First-principles data

When the Se vacancy in tetragonal AgIn3P2Se2 (space group #115) is calculated with r2SCAN+rVV10 with HSE06 band edges (remark: further charges may be stable), the ZPL energy for electron capture by the +2 charge state is 0.52 eV, the E_rel (e⁻ capture at q = +2) is 0.64 eV, the mean phonon energy of the q → q − 1 electron-capture transition with q = +2 is 10 meV, the lower bound on the Huang–Rhys factor S for electron capture in charge state +2 is 64.1 and the classical ΔEb for nonradiative electron capture at charge +2 is 0.01 eV. We ran r2SCAN with HSE06 band edges on Ti-site Fe in orthorhombic Ba4Ti3O10 (space group #42) (8c position, (x, y, z) = (0, 0.14, 0.49)) and found that its ZPL energy for electron capture by the 0 charge state is 2.32 eV, its E_rel (e⁻ capture at q = 0) is 1.20 eV, its mean phonon energy of the q → q − 1 electron-capture transition with q = 0 is 70 meV and its lower bound on the Huang–Rhys factor S for electron capture in charge state 0 is 17.1. We ran r2SCAN with HSE06 band edges on interstitial H in 2H-CuScO2 (space group #194) and found that its ZPL energy for hole capture by the -1 charge state is 2.08 eV, its relaxation energy E_rel (hole capture, initial charge -1) is 0.44 eV, its average phonon energy ⟨ħω⟩ for hole trapping at a defect of charge -1 is 70 meV, its ΔEb (classical, nonradiative hole capture, q = -1) is 1.55 eV, its peak photon energy emitted if hole capture by the -1 charge state is radiative is 1.64 eV and its emission bandwidth at 300 K for hole capture by a center of charge -1 is 0.44 eV. We ran r2SCAN with HSE06 band edges on O-site N in monoclinic Bi2O3 (space group #14) (atomic position 4e: 0.22, 0.05, 0.34) (remark: further charges may be stable) and found that its ZPL energy for electron capture by the 0 charge state is 2.64 eV, its E_rel (e⁻ capture at q = 0) is 0.62 eV, its mean phonon energy of the q → q − 1 electron-capture transition with q = 0 is 43 meV, its lower bound on the Huang–Rhys factor S for electron capture in charge state 0 is 14.3 and its Eem (radiative e⁻ capture, initial charge 0) is 2.02 eV. When the O vacancy in scheelite LuNbO4 (space group #88) is calculated with r2SCAN with HSE06 band edges (remark: further charges may be stable), the ZPL energy for hole capture by the +1 charge state is 3.31 eV, the relaxation energy E_rel (hole capture, initial charge +1) is 1.16 eV, the average phonon energy ⟨ħω⟩ for hole trapping at a defect of charge +1 is 49 meV, the Huang–Rhys factor (lower bound) for hole capture in the +1 charge state is 23.5, the ΔEb (classical, nonradiative hole capture, q = +1) is 1.00 eV and the peak photon energy emitted if hole capture by the +1 charge state is radiative is 2.16 eV. When the As vacancy in rhombohedral ZnAlAsSe (space group #160) is calculated with r2SCAN with HSE06 band edges (remark: further charges may be stable), the ZPL energy for electron capture by the 0 charge state is 1.23 eV and the E_rel (e⁻ capture at q = 0) is 0.91 eV. When Se vacancy in WMoSe4 (space group P-6m2) (site 2i at 2/3 1/3 0.37) is calculated with r2SCAN+rVV10 with HSE06 band edges, the ZPL energy for hole capture by the -1 charge state is 0.88 eV, the relaxation energy E_rel (hole capture, initial charge -1) is 0.07 eV, the peak photon energy emitted if hole capture by the -1 charge state is radiative is 0.81 eV and the emission bandwidth at 300 K for hole capture by a center of charge -1 is 0.14 eV. When interstitial H in tetragonal BaCuSF (space group #129) is calculated with r2SCAN with HSE06 band edges (remark: further charges may be stable), the ZPL energy for electron capture by the 0 charge state is 1.42 eV, the E_rel (e⁻ capture at q = 0) is 0.68 eV, the Eem (radiative e⁻ capture, initial charge 0) is 0.74 eV and the emission linewidth at 300 K for electron capture by the 0 charge state is 0.54 eV. We ran HSE06 on the Al vacancy in corundum (Al2O3) and found that its ZPL energy for electron capture by the -2 charge state is 5.69 eV, its E_rel (e⁻ capture at q = -2) is 1.58 eV, its mean phonon energy of the q → q − 1 electron-capture transition with q = -2 is 81 meV, its lower bound on the Huang–Rhys factor S for electron capture in charge state -2 is 19.4, its classical ΔEb for nonradiative electron capture at charge -2 is 2.68 eV and its Eem (radiative e⁻ capture, initial charge -2) is 4.11 eV. We ran r2SCAN+rVV10 with HSE06 band edges on the Se vacancy in monoclinic Ag2CdSiTe2Se2 (space group #5) and found that its ZPL energy for hole capture by the -1 charge state is 1.09 eV, its relaxation energy E_rel (hole capture, initial charge -1) is 0.22 eV, its average phonon energy ⟨ħω⟩ for hole trapping at a defect of charge -1 is 17 meV, its ΔEb (classical, nonradiative hole capture, q = -1) is 0.89 eV, its peak photon energy emitted if hole capture by the -1 charge state is radiative is 0.88 eV and its emission bandwidth at 300 K for hole capture by a center of charge -1 is 0.25 eV. When O-site Cl in monoclinic C4H4CaO6 (space group #15) (8f (0.1, 0.46, 0.8)) is calculated with r2SCAN+rVV10 with HSE06 band edges, the ZPL energy for hole capture by the 0 charge state is 3.65 eV, the relaxation energy E_rel (hole capture, initial charge 0) is 2.57 eV, the average phonon energy ⟨ħω⟩ for hole trapping at a defect of charge 0 is 61 meV, the Huang–Rhys factor (lower bound) for hole capture in the 0 charge state is 42.5, the ΔEb (classical, nonradiative hole capture, q = 0) is 0.11 eV and the peak photon energy emitted if hole capture by the 0 charge state is radiative is 1.08 eV. We ran r2SCAN+rVV10 with HSE06 band edges on Sb vacancy in CdGaSbSe (space group R3m) (remark: further charges may be stable) and found that its ZPL energy for hole capture by the -3 charge state is 0.62 eV, its relaxation energy E_rel (hole capture, initial charge -3) is 0.15 eV, its average phonon energy ⟨ħω⟩ for hole trapping at a defect of charge -3 is 16 meV, its Huang–Rhys factor (lower bound) for hole capture in the -3 charge state is 9.5, its ΔEb (classical, nonradiative hole capture, q = -3) is 0.37 eV and its peak photon energy emitted if hole capture by the -3 charge state is radiative is 0.47 eV. When Sn on the Zn site in kesterite Ag2ZnSnTe4 is calculated with r2SCAN+rVV10 with HSE06 band edges (remark: further charges may be stable), the ZPL energy for hole capture by the 0 charge state is 0.53 eV, the relaxation energy E_rel (hole capture, initial charge 0) is 0.31 eV, the average phonon energy ⟨ħω⟩ for hole trapping at a defect of charge 0 is 10 meV and the ΔEb (classical, nonradiative hole capture, q = 0) is 0.04 eV. When interstitial H in monoclinic Tc3Se4I (space group #14) is calculated with r2SCAN+rVV10 with HSE06 band edges, the ZPL energy for hole capture by the 0 charge state is 1.12 eV, the relaxation energy E_rel (hole capture, initial charge 0) is 0.69 eV, the average phonon energy ⟨ħω⟩ for hole trapping at a defect of charge 0 is 25 meV, the Huang–Rhys factor (lower bound) for hole capture in the 0 charge state is 27.8 and the ΔEb (classical, nonradiative hole capture, q = 0) is 0.07 eV. When Sb on Ga's site in Ga7AlSb8 (space group F-43m) (site 4a at 0 0 0) is calculated with r2SCAN+rVV10 with HSE06 band edges (remark: further charges may be stable), the ZPL energy for electron capture by the +2 charge state is 0.64 eV, the E_rel (e⁻ capture at q = +2) is 0.11 eV, the mean phonon energy of the q → q − 1 electron-capture transition with q = +2 is 17 meV, the lower bound on the Huang–Rhys factor S for electron capture in charge state +2 is 6.6, the classical ΔEb for nonradiative electron capture at charge +2 is 0.63 eV and the Eem (radiative e⁻ capture, initial charge +2) is 0.53 eV. We ran r2SCAN+rVV10 with HSE06 band edges on Rb on Dy's site in RbDyS2 (space group R-3m) (remark: further charges may be stable) and found that its ZPL energy for electron capture by the -1 charge state is 2.17 eV, its E_rel (e⁻ capture at q = -1) is 0.53 eV, its mean phonon energy of the q → q − 1 electron-capture transition with q = -1 is 21 meV, its lower bound on the Huang–Rhys factor S for electron capture in charge state -1 is 24.9, its classical ΔEb for nonradiative electron capture at charge -1 is 1.25 eV and its Eem (radiative e⁻ capture, initial charge -1) is 1.64 eV. We ran r2SCAN with HSE06 band edges on O-site Cl in scheelite-type KTcO4 (space group #88) and found that its ZPL energy for hole capture by the 0 charge state is 2.83 eV, its relaxation energy E_rel (hole capture, initial charge 0) is 1.01 eV, its average phonon energy ⟨ħω⟩ for hole trapping at a defect of charge 0 is 53 meV, its Huang–Rhys factor (lower bound) for hole capture in the 0 charge state is 18.8, its ΔEb (classical, nonradiative hole capture, q = 0) is 0.82 eV and its peak photon energy emitted if hole capture by the 0 charge state is radiative is 1.82 eV. We ran r2SCAN with HSE06 band edges on an O self-interstitial in monoclinic Ba2Y2O5 (space group #12) (remark: further charges may be stable) and found that its ZPL energy for electron capture by the -1 charge state is 2.35 eV, its E_rel (e⁻ capture at q = -1) is 1.48 eV, its mean phonon energy of the q → q − 1 electron-capture transition with q = -1 is 62 meV, its lower bound on the Huang–Rhys factor S for electron capture in charge state -1 is 24.0 and its Eem (radiative e⁻ capture, initial charge -1) is 0.87 eV. We ran r2SCAN with HSE06 band edges on the O vacancy in tetragonal SrCu2O4 (space group #88) (remark: further charges may be stable) and found that its ZPL energy for hole capture by the 0 charge state is 1.56 eV, its relaxation energy E_rel (hole capture, initial charge 0) is 0.25 eV, its average phonon energy ⟨ħω⟩ for hole trapping at a defect of charge 0 is 49 meV, its Huang–Rhys factor (lower bound) for hole capture in the 0 charge state is 5.1, its ΔEb (classical, nonradiative hole capture, q = 0) is 1.73 eV and its peak photon energy emitted if hole capture by the 0 charge state is radiative is 1.31 eV. When K on Ba's site in BaGeTeO6 (space group P312) is calculated with r2SCAN with HSE06 band edges, the ZPL energy for electron capture by the 0 charge state is 3.79 eV, the E_rel (e⁻ capture at q = 0) is 1.30 eV, the mean phonon energy of the q → q − 1 electron-capture transition with q = 0 is 58 meV, the lower bound on the Huang–Rhys factor S for electron capture in charge state 0 is 22.3, the classical ΔEb for nonradiative electron capture at charge 0 is 1.19 eV and the Eem (radiative e⁻ capture, initial charge 0) is 2.49 eV. We ran r2SCAN with HSE06 band edges on Ca-site Li in grossular (Ca3Al2Si3O12) (remark: further charges may be stable) and found that its ZPL energy for electron capture by the 0 charge state is 5.31 eV, its E_rel (e⁻ capture at q = 0) is 1.41 eV, its mean phonon energy of the q → q − 1 electron-capture transition with q = 0 is 76 meV, its lower bound on the Huang–Rhys factor S for electron capture in charge state 0 is 18.5, its classical ΔEb for nonradiative electron capture at charge 0 is 2.69 eV and its Eem (radiative e⁻ capture, initial charge 0) is 3.90 eV. We ran r2SCAN+rVV10 with HSE06 band edges on the Sn vacancy in monoclinic Pt2SnS6 (space group #12) (remark: further charges may be stable) and found that its ZPL energy for hole capture by the -2 charge state is 1.32 eV, its relaxation energy E_rel (hole capture, initial charge -2) is 0.17 eV, its average phonon energy ⟨ħω⟩ for hole trapping at a defect of charge -2 is 19 meV, its Huang–Rhys factor (lower bound) for hole capture in the -2 charge state is 9.4, its ΔEb (classical, nonradiative hole capture, q = -2) is 1.89 eV and its peak photon energy emitted if hole capture by the -2 charge state is radiative is 1.15 eV. When Hf-site Ni in monoclinic Hf2TeS6 (space group #12) is calculated with r2SCAN+rVV10 with HSE06 band edges, the ZPL energy for electron capture by the -1 charge state is 0.98 eV, the E_rel (e⁻ capture at q = -1) is 0.59 eV, the mean phonon energy of the q → q − 1 electron-capture transition with q = -1 is 29 meV, the lower bound on the Huang–Rhys factor S for electron capture in charge state -1 is 19.9 and the classical ΔEb for nonradiative electron capture at charge -1 is 0.07 eV. We ran r2SCAN+rVV10 with HSE06 band edges on S on the Hg site in orthorhombic MgHg2S3 (space group #36) (remark: further charges may be stable) and found that its ZPL energy for electron capture by the +1 charge state is 1.07 eV, its E_rel (e⁻ capture at q = +1) is 0.69 eV, its mean phonon energy of the q → q − 1 electron-capture transition with q = +1 is 22 meV, its lower bound on the Huang–Rhys factor S for electron capture in charge state +1 is 31.8 and its classical ΔEb for nonradiative electron capture at charge +1 is 0.05 eV. When O-site Cl in orthorhombic SrSc2O4 (space group #62) (4c position, (x, y, z) = (0.29, 0.25, 0.84)) is calculated with r2SCAN with HSE06 band edges (remark: further charges may be stable), the ZPL energy for hole capture by the 0 charge state is 4.62 eV, the relaxation energy E_rel (hole capture, initial charge 0) is 0.77 eV, the average phonon energy ⟨ħω⟩ for hole trapping at a defect of charge 0 is 64 meV, the Huang–Rhys factor (lower bound) for hole capture in the 0 charge state is 11.9, the ΔEb (classical, nonradiative hole capture, q = 0) is 4.81 eV and the peak photon energy emitted if hole capture by the 0 charge state is radiative is 3.85 eV. When an Al self-interstitial in monoclinic InAl2As3 (space group #9) is calculated with r2SCAN+rVV10 with HSE06 band edges (remark: further charges may be stable), the ZPL energy for electron capture by the +3 charge state is 1.18 eV, the E_rel (e⁻ capture at q = +3) is 0.09 eV, the Eem (radiative e⁻ capture, initial charge +3) is 1.08 eV and the emission linewidth at 300 K for electron capture by the +3 charge state is 0.16 eV. When In on the Rb site in triclinic Rb2In2(Te4O10)(TeO3)2 (space group #2) is calculated with r2SCAN with HSE06 band edges (remark: further charges may be stable), the ZPL energy for electron capture by the +1 charge state is 2.57 eV, the E_rel (e⁻ capture at q = +1) is 1.40 eV, the mean phonon energy of the q → q − 1 electron-capture transition with q = +1 is 36 meV, the classical ΔEb for nonradiative electron capture at charge +1 is 0.24 eV, the Eem (radiative e⁻ capture, initial charge +1) is 1.17 eV and the emission linewidth at 300 K for electron capture by the +1 charge state is 0.68 eV. We ran r2SCAN with HSE06 band edges on interstitial H in tetragonal Cu2InGaS4 (space group #82) and found that its ZPL energy for hole capture by the -1 charge state is 1.05 eV, its relaxation energy E_rel (hole capture, initial charge -1) is 0.42 eV, its average phonon energy ⟨ħω⟩ for hole trapping at a defect of charge -1 is 21 meV, its Huang–Rhys factor (lower bound) for hole capture in the -1 charge state is 19.7, its ΔEb (classical, nonradiative hole capture, q = -1) is 0.24 eV and its peak photon energy emitted if hole capture by the -1 charge state is radiative is 0.64 eV. We ran r2SCAN with HSE06 band edges on Ga-site Er in α-quartz-type GaAsO4 (space group #152) and found that its ZPL energy for electron capture by the +1 charge state is 4.13 eV, its E_rel (e⁻ capture at q = +1) is 1.94 eV, its mean phonon energy of the q → q − 1 electron-capture transition with q = +1 is 48 meV, its classical ΔEb for nonradiative electron capture at charge +1 is 0.61 eV, its Eem (radiative e⁻ capture, initial charge +1) is 2.18 eV and its emission linewidth at 300 K for electron capture by the +1 charge state is 0.84 eV. We ran r2SCAN+rVV10 with HSE06 band edges on Ba on Cs's site in CsOH·3H2O (space group P21/c) and found that its ZPL energy for hole capture by the 0 charge state is 6.04 eV, its relaxation energy E_rel (hole capture, initial charge 0) is 1.57 eV, its average phonon energy ⟨ħω⟩ for hole trapping at a defect of charge 0 is 106 meV, its ΔEb (classical, nonradiative hole capture, q = 0) is 3.20 eV, its peak photon energy emitted if hole capture by the 0 charge state is radiative is 4.48 eV and its emission bandwidth at 300 K for hole capture by a center of charge 0 is 0.97 eV. When O-site N in PbSb2O6-type CaSb2O6 is calculated with r2SCAN with HSE06 band edges (remark: further charges may be stable), the ZPL energy for hole capture by the -1 charge state is 3.10 eV, the relaxation energy E_rel (hole capture, initial charge -1) is 1.12 eV, the average phonon energy ⟨ħω⟩ for hole trapping at a defect of charge -1 is 59 meV, the Huang–Rhys factor (lower bound) for hole capture in the -1 charge state is 19.1, the ΔEb (classical, nonradiative hole capture, q = -1) is 0.87 eV and the peak photon energy emitted if hole capture by the -1 charge state is radiative is 1.97 eV. When B-site Si in orthorhombic Li4Ca(BO3)2 (space group #58) is calculated with r2SCAN with HSE06 band edges, the ZPL energy for hole capture by the 0 charge state is 3.50 eV, the relaxation energy E_rel (hole capture, initial charge 0) is 1.79 eV, the average phonon energy ⟨ħω⟩ for hole trapping at a defect of charge 0 is 67 meV, the Huang–Rhys factor (lower bound) for hole capture in the 0 charge state is 26.8, the ΔEb (classical, nonradiative hole capture, q = 0) is 0.40 eV and the peak photon energy emitted if hole capture by the 0 charge state is radiative is 1.70 eV.